{"formula": "Ag2FeSnS4", "sg": "I-42m", "case": "Ag migration by the vacancy mechanism, charge: 1, path: the easiest that leads in all three directions", "xc": "r2SCAN on a learned potential's paths", "3D migration barrier [eV]": 1.40}
{"formula": "monoclinic Ba2F4O3W", "sg": "Cc, No. 9", "case": "interstitial barium (Ba_i) diffusion, ion charge: 2, path: the easiest that leads in all three directions", "xc": "r2SCAN on a learned potential's paths", "3D migration barrier [eV]": 1.23}
{"formula": "monoclinic O4RuZn", "sg": "P2/c, No. 13", "case": "interstitial zinc (Zn_i) diffusion, ion charge: 2, path: the easiest that leads in all three directions", "xc": "r2SCAN on a learned potential's paths", "3D migration barrier [eV]": 1.23}
{"formula": "monoclinic Cs2Ru(NO)Cl5·2H2O", "sg": "P21/c, No. 14", "case": "chlorine vacancy (Vac_Cl) diffusion, ion charge: -1, path: the easiest that leads in all three directions", "xc": "r2SCAN on a learned potential's paths", "3D migration barrier [eV]": 2.39}